AgMg(110) on an YF₃(111) substrate | r²SCAN+rVV10 | interlayer distance at the interface 1.74 Å